First-principles data

compound, space group, system, functional, remark, result
AuCsP, No. 64, -, r2SCAN+rVV10, -, cesium 5p occupation number per atom 6.0; Cs 5p-band center vs. VBM (occupied states) -9.43 eV; gold 5d occupation number per atom 9.7; Au 5d-band center vs. VBM (occupied states) -4.20 eV; phosphorus 3p occupation number per atom 4.0; P 3p-band center vs. VBM (occupied states) -3.00 eV
Ba3NbO5, No. 71, -, PBEsol, -, ΔEf -2.8 eV atom⁻¹
Ca3ZrZn4, P4/mmm, -, r²SCAN, -, ε′(633 nm) -4.6; ε2 at 633 nm 10
Sr2Ag3Sn6, P-62m, -, r²SCAN, -, average Sr Bader charge 1.41 e; average Ag Bader charge -0.62 e; average Sn Bader charge -0.16 e
BaFO2Sb, No. 63, V(F) defect, HSE06, -, (1+/0) thermodynamic transition level above the valence band edge 3.01 eV; (1+/0) thermodynamic transition level below the conduction band edge 0.99 eV; (0/1−) thermodynamic transition level above the valence band edge 3.70 eV; (0/1−) thermodynamic transition level below the conduction band edge 0.30 eV
BiOCl on MoTe2, -, -, HSE06 with r2SCAN's spin-orbit shift, -, calculated energy gap of the bottom layer 1.37 eV; calculated energy gap of the top layer 3.51 eV
Ba2Cu6GaPt, No. 166, -, r²SCAN, -, electronic density of states N(EF) with SO coupling 0.37 per eV per atom
InNb3O9, No. 4, -, r²SCAN, -, Vzz at the In nucleus -11.1 ×10²¹ V/m²; In quadrupolar asymmetry parameter ηQ 0.44; magnitude of CQ(In) 207 MHz; highest nuclear quadrupole resonance frequency of indium 34.0 MHz
La2Ni3PdGa4, P-4m2, -, r²SCAN, -, palladium 4d occupation number per atom 9.2; EF-referenced center of mass of the occupied Pd 4d partial DOS -3.61 eV; gallium 4s occupation number per atom 1.2; EF-referenced center of mass of the occupied Ga 4s partial DOS -6.52 eV; gallium 4p occupation number per atom 2.2; EF-referenced center of mass of the occupied Ga 4p partial DOS -2.70 eV
chalcopyrite Ga0.5Al0.5P, -, "Si(Al) defect, in the growth environment that most promotes this defect", r2SCAN with HSE06 band edges, -, "formation energy (charge +1, Fermi level at VBM) -1.12 eV; formation energy (charge 0, Fermi level at VBM) 1.12 eV; formation energy (charge -1, Fermi level at VBM) 3.85 eV"
ordered Cs2S0.5Se0.5, No. 166, "Cl(S) defect, 1 out of 4", LDA, doubtful: it includes the strain energy of another functional's geometry, ΔE_sub -0.3 eV
ClLuO4W, No. 2, -, r²SCAN, -, E_hull 0.0 meV per atom; cohesive energy 6.37 eV atom⁻¹; density 6.46 g cm⁻³; SOC-corrected formation energy -2.789 eV atom⁻¹